Simulation summary

PBEsol+DMFT run on titanium tritelluride (TiTe3) [No. 123], +1% biaxial strain parallel to (110) finished: coefficient of the T-linear term in the electronic heat capacity = 82.08 mJ/(mol K²)
DFT (r2SCAN) run on TiCo4Si2 [No. 136] finished: distance to the convex hull = 145 meV/atom, atomisation energy per atom = 5.09 eV/atom, electronic density of states at the Fermi level N(E_F) = 0.72 per eV per atom, bare electronic specific heat coefficient γ = 11.90 mJ/(mol K²), density = 6.68 g/cc
PBEsol+DMFT run on TaCo [Pm-3m], on the lattice of VCo finished: coefficient of the T-linear term in the electronic heat capacity = 8.880 mJ/(mol K²)
DFT (r2SCAN) run on calcium fluoride (CaF2) [No. 136] finished: heat capacity C_v at 50 K = 13.5 J/(mol K), heat capacity C_v at 100 K = 33.6 J/(mol K), heat capacity C_v at 200 K = 57.0 J/(mol K), heat capacity C_v at 298 K = 65.4 J/(mol K), heat capacity C_v at 600 K = 72.3 J/(mol K), heat capacity C_v at 1000 K = 73.8 J/(mol K) [measured: CaF2 (fluorite, Fm-3m): heat capacity 68.7 J/(mol K) (298 K)]
DFT (r2SCAN) run on TiRh6In5 [No. 65] finished: distance to the convex hull = 0.0 meV/atom, atomisation energy per atom = 4.71 eV/atom, electronic density of states at the Fermi level N(E_F) = 0.33 per eV per atom, bare electronic specific heat coefficient γ = 9.2 mJ/(mol K²), density = 10.62 g/cc
DFT (r2SCAN) run on BaCaMg [No. 74] finished: distance to the convex hull = 52 meV/atom, atomisation energy per atom = 1.96 eV/atom, electronic density of states at the Fermi level N(E_F) = 1.03 per eV per atom, bare electronic specific heat coefficient γ = 7.26 mJ/(mol K²), density = 2.60 g/cc
DFT (r2SCAN) run on V2Mn3Si [Cmmm] finished: distance to the convex hull = 38 meV/atom, atomisation energy per atom = 4.27 eV/atom, electronic density of states at the Fermi level N(E_F) = 0.33 per eV per atom, bare electronic specific heat coefficient γ = 4.68 mJ/(mol K²), density = 6.15 g/cc
DFT (r2SCAN) run on zinc nitrate (Zn(NO3)2) [No. 148] finished: 50 K vibrational entropy = 14.4 J/(mol K), 100 K vibrational entropy = 51.3 J/(mol K), 200 K vibrational entropy = 117.0 J/(mol K), 298 K vibrational entropy = 167.4 J/(mol K), 600 K vibrational entropy = 280.8 J/(mol K), 1000 K vibrational entropy = 380.7 J/(mol K)
PBEsol+DMFT run on Nb2Cu3 [No. 139] finished: coefficient of the T-linear term in the electronic heat capacity = 9.750 mJ/(mol K²)
r2SCAN+rVV10 run on Ag2PdCl5 [Cmcm] finished: distance to the convex hull = 23 meV/atom, atomisation energy per atom = 2.82 eV/atom, electronic density of states at the Fermi level N(E_F) = 0.09 per eV per atom, bare electronic specific heat coefficient γ = 1.68 mJ/(mol K²), density = 4.30 g/cc
DFT (r2SCAN) run on Mn13Si3 [No. 99] finished: distance to the convex hull = 60 meV/atom, atomisation energy per atom = 3.65 eV/atom, electronic density of states at the Fermi level N(E_F) = 0.61 per eV per atom, bare electronic specific heat coefficient γ = 22.9 mJ/(mol K²), density = 6.61 g/cc
DFT (r2SCAN) run on Tl3BS3 [No. 11] finished: heat capacity C_v at 50 K = 92.4 J/(mol K), heat capacity C_v at 100 K = 120.4 J/(mol K), heat capacity C_v at 200 K = 142.8 J/(mol K), heat capacity C_v at 298 K = 154.7 J/(mol K), heat capacity C_v at 600 K = 168.0 J/(mol K), heat capacity C_v at 1000 K = 172.2 J/(mol K)